Calculated properties

Ti₃S₂Se₄ in P-3m1, no. 164
functional: PBEsol+DMFT
electronic specific-heat coefficient γ: 4.914 mJ/(mol K²)

IrPd₂Zn₈ in Immm, no. 71
functional: r²SCAN
energy above the convex hull: 26 meV/atom
cohesive energy per atom: 2.80 eV/atom
D(E_F): 0.30 per eV per atom
bare linear specific-heat coefficient γ_b: 7.7 mJ/(mol K²)
crystal density: 9.81 g/cm3
ΔE_f with SOC: -0.330 eV/atom